Computed values

formula, symmetry, method, result
HfRuIr6, P4/mmm, r2SCAN, imaginary part of the interband dielectric function at 3 eV 20; imaginary part of the interband dielectric function at 5 eV 11
ordered RuSn0.5Ge0.5, P4/mmm, r2SCAN, imaginary part of the interband dielectric function at 0.5 eV 59; imaginary part of the interband dielectric function at 0.75 eV 25; imaginary part of the interband dielectric function at 1 eV 18; imaginary part of the interband dielectric function at 1.25 eV 19; imaginary part of the interband dielectric function at 1.5 eV 17; imaginary part of the interband dielectric function at 2 eV 19
ScIrPdSn, F-43m, r2SCAN, imaginary part of the interband dielectric function at 3 eV 12; imaginary part of the interband dielectric function at 5 eV 15
ordered Sr0.8Ca0.2Mg, P4/mmm, r2SCAN, imaginary part of the interband dielectric function at 0.5 eV 46; imaginary part of the interband dielectric function at 0.75 eV 16; imaginary part of the interband dielectric function at 1 eV 12; imaginary part of the interband dielectric function at 1.25 eV 8.9; imaginary part of the interband dielectric function at 1.5 eV 8.1; imaginary part of the interband dielectric function at 2 eV 11
Ti5VRu6, Immm, r2SCAN, imaginary part of the interband dielectric function at 3 eV 29; imaginary part of the interband dielectric function at 5 eV 15
Ni6RhZn, P4/mmm, r2SCAN, imaginary part of the interband dielectric function at 0.5 eV 61; imaginary part of the interband dielectric function at 0.75 eV 69; imaginary part of the interband dielectric function at 1 eV 66; imaginary part of the interband dielectric function at 1.25 eV 43; imaginary part of the interband dielectric function at 1.5 eV 32; imaginary part of the interband dielectric function at 2 eV 24
PdAu3, Pmmn, r2SCAN, imaginary part of the interband dielectric function at 0.5 eV 40; imaginary part of the interband dielectric function at 0.75 eV 11; imaginary part of the interband dielectric function at 1 eV 8.4; imaginary part of the interband dielectric function at 1.25 eV 13; imaginary part of the interband dielectric function at 1.5 eV 16; imaginary part of the interband dielectric function at 2 eV 14
Ti6Nb2Mo, P-3m1, r2SCAN, imaginary part of the interband dielectric function at 3 eV 17; imaginary part of the interband dielectric function at 5 eV 9.7
LaIrCuGa5, Imm2, r2SCAN, imaginary part of the interband dielectric function at 3 eV 14; imaginary part of the interband dielectric function at 5 eV 8.6
La2ScAu4Al3, P-4m2, r2SCAN, imaginary part of the interband dielectric function at 3 eV 8.4; imaginary part of the interband dielectric function at 5 eV 8.5
Mg2Cu2Ga, Immm, r2SCAN, imaginary part of the interband dielectric function at 0.5 eV 46; imaginary part of the interband dielectric function at 0.75 eV 64; imaginary part of the interband dielectric function at 1 eV 39; imaginary part of the interband dielectric function at 1.25 eV 26; imaginary part of the interband dielectric function at 1.5 eV 18; imaginary part of the interband dielectric function at 2 eV 8.5
Sc3RhB7, Cmcm, r2SCAN, imaginary part of the interband dielectric function at 0.5 eV 39; imaginary part of the interband dielectric function at 0.75 eV 35; imaginary part of the interband dielectric function at 1 eV 25; imaginary part of the interband dielectric function at 1.25 eV 16; imaginary part of the interband dielectric function at 1.5 eV 13; imaginary part of the interband dielectric function at 2 eV 16
Ba2RuCuN, P4/mmm, r2SCAN+rVV10, imaginary part of the interband dielectric function at 0.5 eV 1.1; imaginary part of the interband dielectric function at 0.75 eV 9.5; imaginary part of the interband dielectric function at 1 eV 17; imaginary part of the interband dielectric function at 1.25 eV 20; imaginary part of the interband dielectric function at 1.5 eV 22; imaginary part of the interband dielectric function at 2 eV 11
BaCaZn3, Cmcm, r2SCAN, imaginary part of the interband dielectric function at 0.5 eV 85; imaginary part of the interband dielectric function at 0.75 eV 57; imaginary part of the interband dielectric function at 1 eV 31; imaginary part of the interband dielectric function at 1.25 eV 25; imaginary part of the interband dielectric function at 1.5 eV 18; imaginary part of the interband dielectric function at 2 eV 7.2
Ag5In2Sn, I4/mmm, r2SCAN, imaginary part of the interband dielectric function at 0.5 eV 110; imaginary part of the interband dielectric function at 0.75 eV 47; imaginary part of the interband dielectric function at 1 eV 42; imaginary part of the interband dielectric function at 1.25 eV 33; imaginary part of the interband dielectric function at 1.5 eV 27; imaginary part of the interband dielectric function at 2 eV 18
Pd8Bi2As, C2/m, r2SCAN, imaginary part of the interband dielectric function at 3 eV 12; imaginary part of the interband dielectric function at 5 eV 6.8
CaMgZn2Ga2, P-3m1, r2SCAN, imaginary part of the interband dielectric function at 3 eV 15; imaginary part of the interband dielectric function at 5 eV 6.3
YNiIrGe2, P4/nmm, r2SCAN, imaginary part of the interband dielectric function at 3 eV 13; imaginary part of the interband dielectric function at 5 eV 9.7
Pt8Zn2Ge, C2/m, r2SCAN, imaginary part of the interband dielectric function at 3 eV 14; imaginary part of the interband dielectric function at 5 eV 6.6
NiPdP, P-62m, r2SCAN, imaginary part of the interband dielectric function at 0.5 eV 53; imaginary part of the interband dielectric function at 0.75 eV 21; imaginary part of the interband dielectric function at 1 eV 21; imaginary part of the interband dielectric function at 1.25 eV 22; imaginary part of the interband dielectric function at 1.5 eV 22; imaginary part of the interband dielectric function at 2 eV 17
Hf3Cu2Zn3, P-62m, r2SCAN, imaginary part of the interband dielectric function at 3 eV 11; imaginary part of the interband dielectric function at 5 eV 9.0
Zr8O2N3, C2/m, r2SCAN, imaginary part of the interband dielectric function at 3 eV 12; imaginary part of the interband dielectric function at 5 eV 8.0
perovskite-type LuRh3B, -, r2SCAN, imaginary part of the interband dielectric function at 0.5 eV 18; imaginary part of the interband dielectric function at 0.75 eV 14; imaginary part of the interband dielectric function at 1 eV 16; imaginary part of the interband dielectric function at 1.25 eV 15; imaginary part of the interband dielectric function at 1.5 eV 16; imaginary part of the interband dielectric function at 2 eV 27
Ti2RhIr5, Amm2, r2SCAN, imaginary part of the interband dielectric function at 3 eV 35; imaginary part of the interband dielectric function at 5 eV 10